At the r²SCAN level, GaNiIrCd (F-43m, cubic) shows a cell volume V (Z = 4) of 232.5 Å³.
At the r²SCAN level, ThCr2Si2-type Ir2LuSi2 shows a cell volume V of 160.0 Å³, a number of formula units Z of 2 and a volume per atom of 16.00 Å³.
At the PBEsol level, NiZn2Si (I-4m2) shows a cell volume V (Z = 2) of 99.65 Å³.
According to PBEsol, CoAl2Nb (Fmmm, orthorhombic) has a cell volume V (16 atoms) of 228.5 Å³.
At the optB86b-vdW level, Al2NiY (Cmcm, orthorhombic) shows a cell volume V (16 atoms) of 282.4 Å³ and a volume per atom of 17.65 Å³.
At the PBEsol0+SOC level, Ga5P2As2Sb (R3m, rhombohedral) shows a cell volume V (hexagonal axes) of 669.8 Å³ and a number of atoms in the cell of 30.
According to PET-OMAD-S (machine-learned potential), GeSb2Se4 (I-4m2) has a cell volume V of 353.8 Å³ and a number of formula units Z of 2.
According to r²SCAN, Zn4MgS5 (R3m, rhombohedral) has a cell volume V (hexagonal axes) of 604.8 Å³ and a number of formula units Z of 3.
At the r²SCAN level, Cu5Al2Si (I4/mmm) shows a cell volume V of 197.9 Å³ and a number of atoms in the cell of 16.
At the GFN1-xTB (tight binding) level, SiGe (P3m1) shows a cell volume V (6 atoms) of 138.2 Å³.
According to r²SCAN, BeSi2C2 (R3m) has a cell volume V (hexagonal axes, 15 atoms) of 174.0 Å³.
According to r²SCAN, ZnPd5Ni2 (I4/mmm, tetragonal) has a cell volume V (Z = 2) of 219.8 Å³.